Calculated properties

With GGA-PBEsol, we obtain for HfTiSi2 [Pmn21] a unit cell volume of 124.8 Å³ and a number of formula units Z of 2.
Calculations on Be₃ZnTe₃S [R3m] with HSE yield a cell volume V (hexagonal axes, 24 atoms) of 520.2 Å³.
Calculations on Pb₂Mg₂SSe₃ [P4mm] with GGA-PBEsol yield a cell volume V of 192.8 Å³, a number of formula units Z of 1 and a volume per atom of 24.10 Å³.
Calculations on Na₂Zr(OH)₆ [P-3] with r2SCAN+rVV10 yield a cell volume of 141.0 Å³ and a number of atoms in the cell of 15.
With r2SCAN+D3(BJ), we obtain for ZnB2C8N8 [P-3m1] a conventional cell volume of 283.0 Å³ and a number of formula units Z of 1.
Calculations on Ag₂GeTe₃ [Cm] with r2SCAN+rVV10 yield a unit-cell volume (Z = 2) of 369.4 Å³.
With r2SCAN+rVV10, we obtain for MnPS4 [P-1] a volume of the unit cell (Z = 2) of 251.8 Å³.
Calculations on Sc₃InN₄ [P4/nmm] with r²SCAN yield a cell volume of 936.0 Å³ and a number of formula units Z of 10.
With vdW-DF2, we obtain for K₂RuClBr₅ [I4mm] a cell volume V (18 atoms) of 551.6 Å³.
With r²SCAN, we obtain for MAB phase Mo₂AlB₂ [Cmmm] a cell volume of 110.5 Å³ and a number of atoms in the cell of 10.
With r²SCAN, we obtain for Cu₃TaSe₄ [I-42m] a cell volume V of 348.9 Å³, a number of formula units Z of 2 and a volume per atom of 21.81 Å³.
Calculations on BaHfO₂Cl₂ [P4mm] with GGA-PBEsol yield a unit cell volume of 112.3 Å³ and a number of formula units Z of 1.
Calculations on Ni₂Se [Cmcm] with r²SCAN yield a conventional cell volume (Z = 4) of 192.2 Å³.
Calculations on La₃WN₅ [I4/mcm] with r2SCAN+rVV10 yield a volume of the conventional unit cell of 563.0 Å³, a number of formula units Z of 4 and a volume per atom of 15.64 Å³.
With r²SCAN, we obtain for Zr₇Pd₃ [P6₃mc] a unit-cell volume (20 atoms) of 426.6 Å³.
Calculations on rock-salt LuS [Fm-3m] with r2SCAN+rVV10 yield a volume of the unit cell of 152.1 Å³ and a number of formula units Z of 4.